[r²SCAN and r²SCAN+rVV10] orthorhombic ZnBa2AsP in Pmmn, No. 59: highest polar longitudinal optical phonon frequency = 279 cm^-1
[r²SCAN+rVV10] Pd4Se (110)/BaMg2As2 (10-11) interface (remark: this method failed a lab check: work of separation): work of separation = 2.02 J/m2
[r²SCAN] triclinic K2ZnCr4O14·2H2O in P-1, No. 2: hydrostatic pressure coefficient of the energy gap = -21.0 meV/GPa, calculated volume deformation potential of the band gap a_V = 0.54 eV, calculated direct-gap volume deformation potential a_V = 0.63 eV, hydrostatic bulk modulus = 25.9 GPa
[WC] NbRu3O8 in C2/m, at 5 GPa: DOS within ~0.4 eV of E_F = 0.675 states/eV per atom